Calculated properties

Q: What does r2SCAN+rVV10 give for orthorhombic Hf2MgN3 (#62)?
A: The conventional cell volume is 267.1 Å³, the number of atoms in the cell is 24 and the volume per atom is 11.13 Å³.

Task: estimate the r2SCAN meta-GGA result for hexagonal VBeCsS3 (#194).
Answer: conventional cell volume 258.0 Å³ and number of atoms in the cell 12

Task: estimate the r2SCAN meta-GGA result for tetragonal NbPaK2O6 (#99).
Answer: conventional cell volume 149.0 Å³, number of formula units Z 1 and volume per atom 14.90 Å³

Q: What does r2SCAN+rVV10 give for monoclinic Ba6S5F (#12)?
A: The conventional cell volume (24 atoms) is 739.4 Å³.